Calculated properties

PBE+D3 gives CsRb3Na2O6 [Pmm2, No. 25] a cell volume V of 495.2 Å³ and a number of formula units Z of 2. r2SCAN+SOC predicts that Ag5Al2 [I4/mmm] has a cell volume V of 231.1 Å³ and a number of atoms in the cell of 14.